1. vacancy-ordered double perovskite Cl₆Rb₂Te: DFT (r2SCAN) cell volume 1087 Å³, number of formula units Z 4
2. Al₆Ni₅Pt in #65: DFT (r2SCAN) volume of the conventional unit cell (Z = 2) 293.0 Å³, volume per atom 12.21 Å³
3. rocksalt PbTe in #225: DFT (LDA) volume of the conventional unit cell 256.6 Å³, number of atoms in the cell 8
4. HgSc2Se4 in P-42m: DFT (r2SCAN) unit cell volume (Z = 1) 208.1 Å³, volume per atom 29.73 Å³
5. MnP-type NiSi in Pnma: DFT (PBE) cell volume 97.77 Å³, number of formula units Z 4
6. Ca₈CdSi₄Zn₃ in #221: DFT (r2SCAN) unit-cell volume 381.8 Å³, number of formula units Z 1, volume per atom 23.86 Å³
7. Pd25Ge9 in P-3: DFT (r2SCAN) cell volume V (Z = 1) 505.6 Å³, volume per atom 14.87 Å³
8. ordered Ta₀.₅Nb₀.₅Cr₂ in #186: MACE-MPA-0 (machine-learned potential) unit cell volume (12 atoms) 168.5 Å³